DFT results

Calculations on Ba3Zr2S7 [P42/mnm] with r²SCAN+rVV10 yield a dE_g/dP of -15.6 meV/GPa, a calculated ∂Eg/∂(ln V) of 1.03 eV, a calculated direct band gap deformation potential ∂Eg,dir/∂ln V of 0.80 eV and a bulk modulus of 66.4 GPa. With r²SCAN+rVV10, we obtain for amorphous zinc indium tin magnesium oxide (Zn0.36In0.24Sn0.22Mg0.18O1.34) (remark: a learned potential made the glass) a high-frequency relative permittivity (ε∞) of 4.06 and an εs of 14.1.